Simulation summary

monoclinic Rh7Bi4S4 (#12), V_{S} migration, path: the easiest that leads in all three directions by r2SCAN on a learned potential's paths => migration energy for three-dimensional diffusion 3.41 eV
YMgIn (P-62m), In migration by the interstitial mechanism, path: the easiest that leads in all three directions by r2SCAN on a learned potential's paths => migration energy for three-dimensional diffusion 1.12 eV
monoclinic ZrSe3 (#11), V_{Se} migration, path: the easiest that leads in all three directions by r2SCAN+rVV10 on a learned potential's paths => migration energy for three-dimensional diffusion 3.25 eV
rhombohedral ordered LiTa0.75Nb0.25O3 (#146), Li_{i} migration, ion charge: 1, path: the easiest that leads in all three directions by r2SCAN on a learned potential's paths => migration energy for three-dimensional diffusion 0.81 eV